Calculated properties

1. monoclinic SrRhBi (space group P2$_{1}$/m, monoclinic): PBEsol+DMFT electronic specific heat coefficient C$_{el}$/T 4.563 mJ/(mol K²)
2. orthorhombic Ni$_{2}$PdS$_{4}$ (space group Cmmm, orthorhombic), at 12 GPa: PBEsol+DMFT electronic specific heat coefficient C$_{el}$/T 12.019 mJ/(mol K²)
3. monoclinic Ta$_{2}$WMo$_{8}$ (space group C2/m, monoclinic): PBEsol+DMFT electronic specific heat coefficient C$_{el}$/T 14.29 mJ/(mol K²)
4. orthorhombic Ni$_{3}$Sn$_{2}$Sb (100) (space group Cmcm, orthorhombic), 5.9 Å film: PBEsol+DMFT electronic specific heat coefficient C$_{el}$/T 8.262 mJ/(mol K²)
5. orthorhombic TiCo (space group Pnma, orthorhombic): PBEsol+DMFT electronic specific heat coefficient C$_{el}$/T 5.284 mJ/(mol K²)
6. cubic ScTaMoIr (space group F$\bar{4}$3m, cubic): PBEsol+DMFT electronic specific heat coefficient C$_{el}$/T 14.876 mJ/(mol K²)
7. tetragonal Ta$_{4}$CoSi (space group I422, tetragonal): PBEsol+DMFT electronic specific heat coefficient C$_{el}$/T 15.678 mJ/(mol K²)
8. rhombohedral MnFe$_{3}$Ni$_{3}$ (space group R3m, rhombohedral): PBEsol+DMFT electronic specific heat coefficient C$_{el}$/T 69.433 mJ/(mol K²)
9. orthorhombic CaMg$_{2}$Co (space group Cmcm, orthorhombic), on the lattice of CaMg2Ir: PBEsol+DMFT electronic specific heat coefficient C$_{el}$/T 11.264 mJ/(mol K²)
10. NiAgCu2 (space group I4/mmm), (100) surface, 7.5 Å film: PBEsol+DMFT electronic specific heat coefficient C$_{el}$/T 9.936 mJ/(mol K²)
11. cubic Ni$_{6}$InO$_{8}$ (space group Fm$\bar{3}$m, cubic): PBEsol+DMFT electronic specific heat coefficient C$_{el}$/T 101.53 mJ/(mol K²)
12. orthorhombic VSi$_{2}$ (space group Fddd, orthorhombic): PBEsol+DMFT electronic specific heat coefficient C$_{el}$/T 4.401 mJ/(mol K²); vs measured: VSi2 (P6222): Sommerfeld coefficient = 6.06 mJ/(mol K²) (low-temperature specific heat)